First-principles data

| compound | symmetry | case | theory | remark | result |
|---|---|---|---|---|---|
| ZrNiBaS3 | Cmcm | - | DFT-r2SCAN | - | real dielectric function ε1(633 nm) 7.3; optical dielectric constant (imaginary part, 633 nm) 11 |
| AgBa2 | I4/mcm | in the Ca2Ag lattice | optB88-vdW | - | DOS near EF (about ±0.2 eV) 1.023 states/eV per atom |
| C14H28Li4O20 | P-1 | - | r2SCAN+rVV10 shifted to the HSE06 gap | - | absorption threshold for vertical transitions at α = 1 μm⁻¹ 3.75 eV; calculated onset–gap separation (E_onset − E_gap) 0.01 eV; absorption threshold for vertical transitions at α = 10 μm⁻¹ 3.75 eV; direct optical absorption coefficient α at λ = 589 nm 0.00 per μm; theoretical maximum power conversion efficiency of a 0.5 μm thick solar cell from direct absorption 0.3 % |
| C2N4O4S3 | C2/c | - | DFT (LDA) | doubtful: it includes the strain energy of another functional's geometry | E_f -0.2 eV per atom |